Computed values

[PBE0] NaSr7Mg16O24 (Cm): theoretical E_gap = 1.78 eV